LaMgSn2 in I-42m, No. 121
functional: r2SCAN meta-GGA
unscreened free-carrier plasma energy ħω_p: 1.70 eV
lowest unscreened intraband plasma energy over electric-field directions: 1.42 eV
lowest-energy plasmon: 12.87 eV
absorptance averaged over the solar spectrum in the opaque limit: 42 %
visible light transmittance of a 10 nm film: 16 %
bandwidth of hyperbolic dispersion: 0.00 eV

La2Au3Zn4Ge in P-4m2
functional: r2SCAN meta-GGA
unscreened free-carrier plasma energy ħω_p: 4.25 eV
lowest unscreened intraband plasma energy over electric-field directions: 2.39 eV
lowest-energy plasmon: 12.15 eV
−Re(ε)/Im(ε) at a wavelength of 633 nm: 0.48
absorptance averaged over the solar spectrum in the opaque limit: 35 %
visible light transmittance of a 10 nm film: 27 %

CoCuGe2La in I-4m2, No. 119
functional: r2SCAN meta-GGA
unscreened free-carrier plasma energy ħω_p: 4.55 eV
lowest unscreened intraband plasma energy over electric-field directions: 4.33 eV
lowest-energy plasmon: 14.83 eV
absorptance averaged over the solar spectrum in the opaque limit: 47 %
visible light transmittance of a 10 nm film: 30 %
bandwidth of hyperbolic dispersion: 0.00 eV

Co3Ni in Pm-3m, No. 221
functional: r2SCAN meta-GGA
unscreened free-carrier plasma energy ħω_p: 7.22 eV
lowest-energy plasmon: 11.94 eV
−Re(ε)/Im(ε) at a wavelength of 633 nm: 0.56
absorptance averaged over the solar spectrum in the opaque limit: 29 %
visible light transmittance of a 10 nm film: 24 %
avg. Im ε_inter for λ from 800 to 2500 nm: 35

CP2Sc6Se3 in C2/m, No. 12
functional: r2SCAN meta-GGA
unscreened free-carrier plasma energy ħω_p: 3.49 eV
lowest unscreened intraband plasma energy over electric-field directions: 2.80 eV
lowest-energy plasmon: 1.30 eV
width of the transparency window above the plasmon: 0.00 eV
absorptance averaged over the solar spectrum in the opaque limit: 63 %
visible light transmittance of a 10 nm film: 45 %

Cu2GaSrZn in Imm2, No. 44
functional: r2SCAN meta-GGA
unscreened free-carrier plasma energy ħω_p: 5.51 eV
lowest unscreened intraband plasma energy over electric-field directions: 4.32 eV
lowest-energy plasmon: 11.95 eV
−Re(ε)/Im(ε) at a wavelength of 633 nm: 0.96
absorptance averaged over the solar spectrum in the opaque limit: 28 %
visible light transmittance of a 10 nm film: 31 %

BMgPd3 in Cm, No. 8
functional: r2SCAN meta-GGA
unscreened free-carrier plasma energy ħω_p: 3.73 eV
lowest unscreened intraband plasma energy over electric-field directions: 3.20 eV
lowest-energy plasmon: 14.87 eV
−Re(ε)/Im(ε) at a wavelength of 633 nm: 0.21
absorptance averaged over the solar spectrum in the opaque limit: 42 %
visible light transmittance of a 10 nm film: 32 %

AuGe2Pd in P21/m, No. 11
functional: r2SCAN meta-GGA
unscreened free-carrier plasma energy ħω_p: 5.47 eV
lowest unscreened intraband plasma energy over electric-field directions: 4.83 eV
lowest-energy plasmon: 11.96 eV
−Re(ε)/Im(ε) at a wavelength of 633 nm: 0.44
absorptance averaged over the solar spectrum in the opaque limit: 31 %
visible light transmittance of a 10 nm film: 19 %

CSbSiY4 in Cmcm, No. 63
functional: r2SCAN meta-GGA
unscreened free-carrier plasma energy ħω_p: 2.42 eV
lowest-energy plasmon: 14.36 eV
absorptance averaged over the solar spectrum in the opaque limit: 58 %
visible light transmittance of a 10 nm film: 34 %
bandwidth of hyperbolic dispersion: 0.00 eV
avg. Im ε_inter for λ from 800 to 2500 nm: 15

Ge4IrLa2Ni3 in P4mm, No. 99
functional: r2SCAN meta-GGA
unscreened free-carrier plasma energy ħω_p: 4.03 eV
lowest unscreened intraband plasma energy over electric-field directions: 2.57 eV
lowest-energy plasmon: 15.41 eV
−Re(ε)/Im(ε) at a wavelength of 633 nm: 0.23
absorptance averaged over the solar spectrum in the opaque limit: 42 %
visible light transmittance of a 10 nm film: 36 %

SrAu2Si2 in I4/mmm
functional: r2SCAN meta-GGA
unscreened free-carrier plasma energy ħω_p: 6.52 eV
lowest unscreened intraband plasma energy over electric-field directions: 4.56 eV
lowest-energy plasmon: 12.63 eV
−Re(ε)/Im(ε) at a wavelength of 633 nm: 0.96
absorptance averaged over the solar spectrum in the opaque limit: 33 %

Ir2Rh3V3 in Immm, No. 71
functional: r2SCAN meta-GGA
unscreened free-carrier plasma energy ħω_p: 4.66 eV
lowest unscreened intraband plasma energy over electric-field directions: 3.33 eV
−Re(ε)/Im(ε) at a wavelength of 633 nm: 0.00
absorptance averaged over the solar spectrum in the opaque limit: 32 %
visible light transmittance of a 10 nm film: 8 %
bandwidth of hyperbolic dispersion: 0.00 eV

Au6ScZr2 in C2/m, No. 12
functional: r2SCAN meta-GGA
unscreened free-carrier plasma energy ħω_p: 3.35 eV
lowest unscreened intraband plasma energy over electric-field directions: 3.02 eV
lowest-energy plasmon: 11.65 eV
absorptance averaged over the solar spectrum in the opaque limit: 48 %
visible light transmittance of a 10 nm film: 23 %
bandwidth of hyperbolic dispersion: 0.00 eV

CaIn2Ga2 in I4/mmm
functional: r2SCAN meta-GGA
unscreened free-carrier plasma energy ħω_p: 4.86 eV
lowest unscreened intraband plasma energy over electric-field directions: 3.31 eV
lowest-energy plasmon: 12.02 eV
−Re(ε)/Im(ε) at a wavelength of 633 nm: 0.05
absorptance averaged over the solar spectrum in the opaque limit: 36 %
visible light transmittance of a 10 nm film: 12 %

GeNi9Zn2 in P4/mmm, No. 123
functional: r2SCAN meta-GGA
unscreened free-carrier plasma energy ħω_p: 3.91 eV
lowest unscreened intraband plasma energy over electric-field directions: 3.51 eV
lowest-energy plasmon: 16.45 eV
−Re(ε)/Im(ε) at a wavelength of 633 nm: 0.55
absorptance averaged over the solar spectrum in the opaque limit: 32 %
visible light transmittance of a 10 nm film: 21 %

Pr3Zn11 in Immm, No. 71
functional: r2SCAN meta-GGA
unscreened free-carrier plasma energy ħω_p: 3.37 eV
lowest unscreened intraband plasma energy over electric-field directions: 2.72 eV
lowest-energy plasmon: 12.89 eV
−Re(ε)/Im(ε) at a wavelength of 633 nm: 0.25
absorptance averaged over the solar spectrum in the opaque limit: 37 %
visible light transmittance of a 10 nm film: 20 %

Ga2La7Ru2 in Imm2, No. 44
functional: r2SCAN meta-GGA
unscreened free-carrier plasma energy ħω_p: 1.52 eV
lowest unscreened intraband plasma energy over electric-field directions: 1.09 eV
lowest-energy plasmon: 11.43 eV
−Re(ε)/Im(ε) at a wavelength of 633 nm: 0.05
absorptance averaged over the solar spectrum in the opaque limit: 40 %
visible light transmittance of a 10 nm film: 18 %

Mo4Si5Ti2 in Ibam, No. 72
functional: r2SCAN meta-GGA
unscreened free-carrier plasma energy ħω_p: 2.59 eV
lowest unscreened intraband plasma energy over electric-field directions: 1.73 eV
lowest-energy plasmon: 20.91 eV
absorptance averaged over the solar spectrum in the opaque limit: 45 %
visible light transmittance of a 10 nm film: 22 %
bandwidth of hyperbolic dispersion: 0.00 eV

CoCrIr6 in P-6m2, No. 187
functional: r2SCAN meta-GGA
unscreened free-carrier plasma energy ħω_p: 5.82 eV
lowest unscreened intraband plasma energy over electric-field directions: 5.70 eV
absorptance averaged over the solar spectrum in the opaque limit: 32 %
visible light transmittance of a 10 nm film: 9 %
bandwidth of hyperbolic dispersion: 0.00 eV
avg. Im ε_inter for λ from 800 to 2500 nm: 51

Ga3RhScSi2Y2 in Amm2, No. 38
functional: r2SCAN meta-GGA
unscreened free-carrier plasma energy ħω_p: 2.85 eV
lowest unscreened intraband plasma energy over electric-field directions: 2.70 eV
lowest-energy plasmon: 15.25 eV
absorptance averaged over the solar spectrum in the opaque limit: 49 %
visible light transmittance of a 10 nm film: 22 %
bandwidth of hyperbolic dispersion: 0.00 eV

Ag3In2Sr in P63/mmc, No. 194
functional: r2SCAN meta-GGA
unscreened free-carrier plasma energy ħω_p: 5.40 eV
lowest unscreened intraband plasma energy over electric-field directions: 4.24 eV
lowest-energy plasmon: 8.71 eV
−Re(ε)/Im(ε) at a wavelength of 633 nm: 0.45
absorptance averaged over the solar spectrum in the opaque limit: 32 %
visible light transmittance of a 10 nm film: 27 %

ScMnCoGe2 in I-4m2
functional: r2SCAN meta-GGA
unscreened free-carrier plasma energy ħω_p: 3.56 eV
lowest unscreened intraband plasma energy over electric-field directions: 3.09 eV
lowest-energy plasmon: 16.82 eV
absorptance averaged over the solar spectrum in the opaque limit: 47 %
visible light transmittance of a 10 nm film: 28 %
bandwidth of hyperbolic dispersion: 0.00 eV

NbPd12Ga3 in P4/mmm
functional: r2SCAN meta-GGA
unscreened free-carrier plasma energy ħω_p: 3.18 eV
lowest unscreened intraband plasma energy over electric-field directions: 2.32 eV
−Re(ε)/Im(ε) at a wavelength of 633 nm: 0.11
absorptance averaged over the solar spectrum in the opaque limit: 38 %
visible light transmittance of a 10 nm film: 14 %
bandwidth of hyperbolic dispersion: 0.00 eV

LaN2Nb in Pnma, No. 62
functional: r2SCAN meta-GGA
unscreened free-carrier plasma energy ħω_p: 3.05 eV
lowest unscreened intraband plasma energy over electric-field directions: 2.39 eV
lowest-energy plasmon: 2.65 eV
width of the transparency window above the plasmon: 0.00 eV
absorptance averaged over the solar spectrum in the opaque limit: 52 %
visible light transmittance of a 10 nm film: 45 %